Calculated properties

| Compound | Symmetry | Functional | Formation energy [eV/atom] |
|---|---|---|---|
| MgCd3(O2)4 | R-3 | r2SCANh | -0.94 |
| TlGaO2 | I-42d | hybrid DFT (HSE06) | -1.40 |
| Au2 Pd1 Sn3 | P-3m1, no. 164 | DFT-PBEsol | -0.33 |
| Ca1 P2 Rh2 | I4/mmm, no. 139 | PET-OMAD-S (machine-learned potential) | -1.05 |
| elemental gallium | Cmcm, no. 63 | DFT (r2SCAN) | 0.08 |
| As2 Mn1 Sr1 | P21/m, no. 11 | DFT (r2SCAN) | -0.94 |
| CsPdTlAs2 | Imma | DFT (r2SCAN) | -0.34 |
| Rb2InAlF6 | Cm | r2SCAN+rVV10 | -3.17 |
| Na3(SeO3)F | R3m | DFT (r2SCAN) | -1.93 |
| P2 S8 Sr3 | P-3, no. 147 | r2SCAN+rVV10 | -1.39 |
| In2ZrBr3Cl3 | P1 | r2SCAN+rVV10 | -1.47 |
| Ac2 Ga5 Hg2 Tl1 | P-4m2, no. 115 | DFT-PBEsol | -0.45 |